{"compound": "Rb6ThF12", "space_group": "R-3", "method": "r2SCAN", "distance to the convex hull [meV atom⁻¹]": 111, "cohesive energy per atom [eV per atom]": 4.08, "total DOS at the Fermi energy [per eV per atom]": 0.78, "bare electronic specific heat coefficient γ [mJ/(mol K²)]": 34.8, "crystal density [g/cm³]": 3.66, "E_form (SOC) [eV per atom]": -2.977}
{"compound": "VCoRuIr", "space_group": "Pmmm", "method": "r2SCAN", "distance to the convex hull [meV atom⁻¹]": 67, "cohesive energy per atom [eV per atom]": 5.95, "total DOS at the Fermi energy [per eV per atom]": 0.88, "bare electronic specific heat coefficient γ [mJ/(mol K²)]": 8.32, "crystal density [g/cm³]": 13.1, "E_form (SOC) [eV per atom]": -0.249}
{"compound": "Y₅Zn₂Sn", "space_group": "I4/mcm, No. 140", "method": "r2SCAN", "distance to the convex hull [meV atom⁻¹]": 4, "cohesive energy per atom [eV per atom]": 3.84, "total DOS at the Fermi energy [per eV per atom]": 0.55, "bare electronic specific heat coefficient γ [mJ/(mol K²)]": 10.40, "crystal density [g/cm³]": 5.45, "E_form (SOC) [eV per atom]": -0.486}
{"compound": "Zr2Ag2GeSiAs2", "space_group": "P-4m2", "method": "r2SCAN", "distance to the convex hull [meV atom⁻¹]": 104, "cohesive energy per atom [eV per atom]": 4.49, "total DOS at the Fermi energy [per eV per atom]": 0.18, "bare electronic specific heat coefficient γ [mJ/(mol K²)]": 3.52, "crystal density [g/cm³]": 7.39}